Calculated properties

crystal	space group	method	result
AuS	C2/m	r²SCAN+rVV10 shifted to the HSE06 gap	long-wavelength refractive index 3.25; high-frequency dielectric constant 10.5; refractive index at a wavelength of 589 nm 4.38; long-wavelength refractive-index anisotropy 0.960; Δn at 589 nm 2.263; direct absorption onset at α = 1 μm⁻¹ 1.90 eV
Mg3(SO4)2(OH)2	P43212	r²SCAN shifted to the HSE06 gap	long-wavelength refractive index 1.56; high-frequency dielectric constant 2.44; refractive index at a wavelength of 589 nm 1.57; long-wavelength refractive-index anisotropy 0.015; Δn at 589 nm 0.015; reciprocal dispersive power 90
SnO(SO4)	C2/c	r²SCAN shifted to the HSE06 gap	long-wavelength refractive index 1.69; high-frequency dielectric constant 2.86; refractive index at a wavelength of 589 nm 1.71; long-wavelength refractive-index anisotropy 0.059; Δn at 589 nm 0.062; reciprocal dispersive power 54
KHC2O4	P21/c	r²SCAN+rVV10 shifted to the HSE06 gap	long-wavelength refractive index 1.57; high-frequency dielectric constant 2.46; refractive index at a wavelength of 589 nm 1.58; long-wavelength refractive-index anisotropy 0.276; Δn at 589 nm 0.293; reciprocal dispersive power 53